Calculated properties

Compound	Space group	Functional	Density of states at the Fermi energy [per eV per atom]
HfRh2Ir	P4/mmm	r²SCAN	0.73
BaSiZn	Pmmm	r²SCAN	0.37
Ba₂GaOSr	P4/mmm	r²SCAN+rVV10	0.33
Ga₉Sc₂Y	P4/mmm	r²SCAN	0.41